Calculated properties

| compound | space group | theory | superconducting gap [meV] | London penetration depth [nm] | coherence length [nm] | Sommerfeld coefficient with phonon enhancement [mJ/(K² mol of formula units)] | states of both spins at Fermi level [per eV per atom] | plasma energy [eV] |
|---|---|---|---|---|---|---|---|---|
| LaYPd4Sn2 | P-6m2 | DFT-r2SCAN | 0.053 | 49 | 1700 | 14 | 0.50 | 4.8 |